At the r2SCAN level, MgTaPd4 (C2/m) shows a (ρλ)_max (worst transport axis) of 19.2 ×10⁻¹⁶ Ω m². At the r2SCAN+SOC level, electrons as charge carriers in Ag2P2O5F2 (C2/c) shows a Seebeck coefficient α for a doping density of 1e+18/cm³ at 300 K of -404 uV/K, a Seebeck coefficient α for a doping density of 1e+19/cm³ at 300 K of -213 uV/K and a Seebeck coefficient α for a doping density of 1e+20/cm³ at 300 K of -68 uV/K. At the rVV10 level, TiIrGe (P-6m2) (+1.5% uniaxial strain along [0001], other dimensions held) shows a density of states within about 0.2 eV of the Fermi energy of 0.731 states/eV per atom and an average v_F of 3.857 10⁵ m/s. At the r2SCAN+rVV10 level, PuSbI6 (C2) shows a formation enthalpy of -0.88 eV/atom. At the r2SCAN+D4 level, P4S6 (P21/m) shows a formation enthalpy of -0.20 eV/atom. As measured, P2S3 (phase not stated) has a formation enthalpy of -19.2 kcal/mol (298 K). At the r2SCAN level, Y3Co3Si7 (Amm2) shows an elastic modulus c11 of 211 GPa, an elastic modulus c12 of 76.3 GPa, an elastic modulus c13 of 89.3 GPa, an elastic modulus c22 of 227 GPa, an elastic modulus c23 of 98.3 GPa and an elastic modulus c33 of 239 GPa. At the PBEsol level, tellurantimony (Sb2Te3) shows a formation enthalpy of -0.12 eV/atom. In experiments on it, the formation enthalpy is -56.5 kJ/mol (rhombohedral, 298 K). At the r2SCAN+rVV10 level, Pd2Bi (C2/m) shows a formation enthalpy of -0.22 eV/atom. At the r2SCAN+rVV10 level, Sr2BiSb2 (Immm) shows a calculated bandgap energy of 0.00 eV. According to r2SCAN+rVV10, Fm-3m KH (100) with a P63/mmc C (0001) overlayer has a shortest nearest-neighbor distance across the interface of 3.38 Å and a dipole-induced potential shift at the interface of 0.456 eV. At the rVV10 level, B4P3N (Imm2) (+2% biaxial strain in the (010) plane) shows a strain energy per atom of 19.89 meV/atom and a direction-averaged in-plane stress σ_ip (positive for tension) of 10.13 GPa. At the r2SCAN level, Sr4Zn3Si (Pmm2) shows a reflectance at 450 nm of 43 %, a reflectance at 550 nm of 45 %, a reflectance at 633 nm of 52 % and a reflectance at 650 nm of 53 %.